Computed values

When negative charge carriers (e⁻) in monoclinic C8H10K4O13 (space group C2, #5) is calculated with r2SCAN + spin-orbit coupling (remark: The electrons are so heavy that they may hop rather than move in bands, which the calculation assumes), the Seebeck coefficient at 300 K (doping 1e+18 per cm³) is -703 μV/K, the Seebeck coefficient at 300 K (doping 1e+19 per cm³) is -505 μV/K, the Seebeck coefficient at 300 K (doping 1e+20 per cm³) is -307 μV/K and the Seebeck coefficient at 300 K (doping 1e+21 per cm³) is -113 μV/K.

We ran HSE06 + spin-orbit coupling on negative charge carriers (e⁻) in tetragonal Li2O (space group P42/mnm, #136) and found that its Seebeck coefficient at 300 K (doping 1e+18 per cm³) is -483 μV/K, its Seebeck coefficient at 300 K (doping 1e+19 per cm³) is -289 μV/K, its Seebeck coefficient at 300 K (doping 1e+20 per cm³) is -118 μV/K and its Seebeck coefficient at 300 K (doping 1e+21 per cm³) is -30 μV/K.

We ran r2SCAN + spin-orbit coupling on negative charge carriers (e⁻) in triclinic ordered Hf0.25Zr0.75O2 (space group P-1, #2) and found that its Seebeck coefficient at 300 K (doping 1e+18 per cm³) is -611 μV/K, its Seebeck coefficient at 300 K (doping 1e+19 per cm³) is -413 μV/K, its Seebeck coefficient at 300 K (doping 1e+20 per cm³) is -222 μV/K and its Seebeck coefficient at 300 K (doping 1e+21 per cm³) is -69 μV/K.

We ran r2SCAN + spin-orbit coupling on negative charge carriers (e⁻) in rhombohedral Ca3SiO5 (space group R3m, #160) and found that its Seebeck coefficient at 300 K (doping 1e+18 per cm³) is -410 μV/K, its Seebeck coefficient at 300 K (doping 1e+19 per cm³) is -219 μV/K and its Seebeck coefficient at 300 K (doping 1e+20 per cm³) is -73 μV/K.

When negative charge carriers (e⁻) in hexagonal BaAuSb (space group P63/mmc, #194) is calculated with r2SCAN + spin-orbit coupling (remark: The undoped crystal's own electrons and holes change the coefficient by 10 μV/K or more up to 10¹⁹ per cm³ at 300 K, up to 10²⁰ at 600 K and up to 10²⁰ at 900 K, and the second set's often at heavier doping and lower temperature too. Those values, of which some even have their sign reversed, hang on the overlap, and on giving electrons and holes the same relaxation time. r2SCAN can close a real gap), the Seebeck coefficient at 300 K (doping 1e+18 per cm³) is 16 μV/K, the Seebeck coefficient at 300 K (doping 1e+20 per cm³) is -46 μV/K and the Seebeck coefficient at 300 K (doping 1e+21 per cm³) is -29 μV/K.

We ran r2SCAN + spin-orbit coupling on negative charge carriers (e⁻) in monoclinic C2H3AgN4 (space group C2/c, #15) and found that its Seebeck coefficient at 300 K (doping 1e+18 per cm³) is -565 μV/K, its Seebeck coefficient at 300 K (doping 1e+19 per cm³) is -368 μV/K, its Seebeck coefficient at 300 K (doping 1e+20 per cm³) is -181 μV/K and its Seebeck coefficient at 300 K (doping 1e+21 per cm³) is -50 μV/K.

We ran HSE06 + spin-orbit coupling on negative charge carriers (e⁻) in triclinic Cs2Al2O(AsO4)2 (space group P-1, #2) and found that its Seebeck coefficient at 300 K (doping 1e+18 per cm³) is -395 μV/K, its Seebeck coefficient at 300 K (doping 1e+19 per cm³) is -205 μV/K and its Seebeck coefficient at 300 K (doping 1e+20 per cm³) is -64 μV/K.

We ran HSE06 + spin-orbit coupling on hole carriers in hexagonal HfIr3B4 (space group P63/m, #176) and found that its Seebeck coefficient at 300 K (doping 1e+18 per cm³) is 8 μV/K, its Seebeck coefficient at 300 K (doping 1e+19 per cm³) is 8 μV/K, its Seebeck coefficient at 300 K (doping 1e+20 per cm³) is 8 μV/K and its Seebeck coefficient at 300 K (doping 1e+21 per cm³) is 1 μV/K.